First-principles data

D022 Al3Ti | r2SCAN+rVV10 | volume of the unit cell (Z = 2) 124.6 Å³
ZrVAs in Pnma | DFT (r2SCAN) | volume of the unit cell 200.2 Å³ | number of formula units Z 4
rock-salt LiCl in Fm-3m | SevenNet-0 (machine-learned potential) | volume of the unit cell 135.5 Å³ | number of atoms in the cell 8
Ag2ScCa in Fm-3m | DFT-PBE | volume of the unit cell 361.3 Å³ | number of formula units Z 4